r2SCAN run on triclinic barium aluminum sulfide Ba2Al6S11 (P1) finished: cell volume (Z = 1) = 448.6 Å³
WC run on HfVW2 (F-43m) finished: cell volume (16 atoms) = 258.1 Å³
r2SCAN+rVV10 run on cubic MgHg12 intermetallic (Im-3) finished: cell volume (26 atoms) = 618.8 Å³
PET-MAD-S 1.6 (machine-learned potential) run on orthorhombic BaSI (Immm) finished: cell volume = 480.5 Å³, number of formula units Z = 4
r2SCAN run on orthorhombic lithium nickel nitride Li3Ni2N2 (Pmm2) finished: cell volume (7 atoms) = 84.49 Å³
SOGGA11 run on trigonal RhLi2O2F (P-3m1) finished: cell volume (Z = 1) = 52.44 Å³, volume per atom = 8.739 Å³
r2SCAN+U run on Rb2KMoF6 (Fm-3m) finished: cell volume (40 atoms) = 749.2 Å³
r2SCAN run on tetragonal platinum(II) sulfide (P42/mmc) finished: cell volume (4 atoms) = 75.12 Å³
r2SCAN+rVV10 run on tetragonal silver cobalt phosphide AgCoP (P4/nmm) finished: cell volume = 82.64 Å³, number of atoms in the cell = 6
PBEsol run on tetragonal FeRh4AgGa2 intermetallic (P4/mmm) finished: cell volume = 110.0 Å³, number of formula units Z = 1
HSE06 run on cubic CoSbTe (P213) finished: cell volume (12 atoms) = 240.8 Å³
PBEsol run on Pu2O2S (P-3m1) finished: cell volume = 82.28 Å³, number of atoms in the cell = 5, volume per atom = 16.46 Å³
PBEsol run on orthorhombic In2Ag2Te3Se (Fmm2) finished: cell volume = 1007 Å³, number of formula units Z = 4
r2SCAN run on monoclinic PtRuGeSi (P21) finished: cell volume = 112.3 Å³, number of formula units Z = 2
r2SCAN run on monoclinic strontium gallium iridium oxide Sr2GaIrO6 (C2/m) finished: cell volume (20 atoms) = 239.0 Å³, volume per atom = 11.95 Å³
r2SCAN run on B2 CoGa (Pm-3m) finished: cell volume = 23.30 Å³, number of formula units Z = 1, volume per atom = 11.65 Å³